Task: estimate the DFT-r2SCAN result for LiMgPtSb (F-43m).
Answer: cell volume V (Z = 4) 277.4 Å³

Task: estimate the SG4 result for hexagonal NbHf3C2N2 (P-6m2, #187).
Answer: cell volume V (8 atoms) 92.22 Å³

Q: What does DFT-PBE give for Ni2GeSi (Pmn21)?
A: The cell volume V is 103.8 Å³, the number of formula units Z is 2 and the volume per atom is 12.98 Å³.

Q: What does r2SCAN+D3(BJ) give for monoclinic C4H4O2 (P2_1, #4)?
A: The cell volume V is 195.2 Å³ and the number of atoms in the cell is 20.